DFT results

Task: estimate the DFT-r2SCAN result for ScVC2 (Pnma).
Answer: unit cell volume (16 atoms) 174.2 Å³